At the SevenNet-l3i5 (machine-learned potential) level, BaMgO2 (space group P4/nmm) shows a cell volume V of 125.9 Å³, a number of atoms in the cell of 8 and a volume per atom of 15.73 Å³. At the LDA level, Zn2Si2SbAs3 (space group C2) shows a cell volume V (16 atoms) of 355.7 Å³. According to r2SCAN, CrZr6I12 (space group R-3) has a cell volume V (hexagonal axes) of 2039 Å³ and a number of atoms in the cell of 57. According to LDA, Ga3BP4 (space group Amm2) has a cell volume V (16 atoms) of 278.6 Å³ and a volume per atom of 17.41 Å³. At the GFN1-xTB (tight binding) level, wurtzite InAs (space group P63mc) shows a cell volume V of 112.5 Å³, a number of formula units Z of 2 and a volume per atom of 28.11 Å³. According to r2SCAN, WFe7C (space group I-4m2) has a cell volume V of 206.1 Å³ and a number of atoms in the cell of 18. According to PBEsol, Na2LiTe3 (space group Cmcm) has a cell volume V (24 atoms) of 701.3 Å³. At the r2SCAN level, Ga3AlSb4 (space group Amm2) shows a cell volume V of 463.9 Å³ and a number of formula units Z of 2. At the PBE level, In6P2As3Sb (space group Cm) shows a cell volume V of 720.3 Å³ and a number of atoms in the cell of 24. At the r2SCAN level, monoclinic Ga2S3 (space group Cc) shows a cell volume V of 439.4 Å³ and a number of formula units Z of 4. According to PBE, Lu3GaO6 (space group P2_1/c) has a cell volume V (Z = 2) of 245.8 Å³ and a volume per atom of 12.29 Å³. According to PBEsol, Hf3ZrO8 (space group Pmm2) has a cell volume V of 130.4 Å³ and a number of atoms in the cell of 12. At the PET-OMAD-S (machine-learned potential) level, Mg2VAs3 (space group Cmc21) shows a cell volume V of 594.5 Å³ and a number of formula units Z of 4. At the PET-OMAD-S (machine-learned potential) level, HgZn3S2Se2 (space group Amm2) shows a cell volume V of 355.1 Å³ and a number of atoms in the cell of 16. At the PET-OMat-S (machine-learned potential) level, Sn3CSi12 (space group P3m1) shows a cell volume V of 338.4 Å³ and a number of formula units Z of 1. According to r2SCAN+U, ZrV2O6 (space group Aea2) has a cell volume V of 367.2 Å³ and a number of formula units Z of 4. At the SCAN level, LiV3O8 (space group P2_1/m) shows a cell volume V of 267.1 Å³ and a number of formula units Z of 2. According to PW91, Zr4Se3S (space group Pm-3m) has a cell volume V of 159.2 Å³ and a number of atoms in the cell of 8. At the optB86b-vdW level, TlBr2 (space group Pnna) shows a cell volume V (Z = 8) of 855.1 Å³. According to MACE-MPA-0 (machine-learned potential), YCo2Ni2Sn6 (space group Fmm2) has a cell volume V (44 atoms) of 850.0 Å³ and a volume per atom of 19.32 Å³. According to PET-OMat-S (machine-learned potential), Ti2MnFeIr2Al2 (space group P-4m2) has a cell volume V (Z = 1) of 108.0 Å³ and a volume per atom of 13.50 Å³. At the r2SCAN level, ScNiP (space group F-43m) shows a cell volume V of 181.0 Å³ and a number of formula units Z of 4. At the PBEsol+U level, Cs2WBr6 (space group Fm-3m) shows a cell volume V of 1175 Å³ and a number of atoms in the cell of 36. According to MACE-MPA-0 (machine-learned potential), Ti5CN4 (space group C2/m) has a cell volume V of 192.4 Å³ and a number of formula units Z of 2. At the PET-OMAD-S (machine-learned potential) level, ordered Mg0.75Zn0.25S (space group R-3m) shows a cell volume V (hexagonal axes, 24 atoms) of 407.1 Å³. At the MACE-MPA-0 (machine-learned potential) level, LiZrPtIn (space group F-43m) shows a cell volume V (Z = 4) of 279.1 Å³. At the PBEsol level, Zr3Ta6B2C (space group C2/m) shows a cell volume V (Z = 2) of 392.7 Å³. At the HSE06 level, NbAuZn (space group F-43m) shows a cell volume V (Z = 4) of 225.4 Å³. According to rev-vdW-DF2, NbTa2C3 (space group P-3m1) has a cell volume V (12 atoms) of 133.7 Å³. According to r2SCAN, padmaite (BiPdSe) has a cell volume V of 274.2 Å³, a number of atoms in the cell of 12 and a volume per atom of 22.85 Å³. At the r2SCAN level, MnNiCu5 (space group Cm) (remark: not the ground state) shows a cell volume V (14 atoms) of 164.5 Å³ and a volume per atom of 11.75 Å³. According to HSE06, Mg4HfZrPb2 (space group P4/mmm) has a cell volume V of 174.5 Å³ and a number of formula units Z of 1.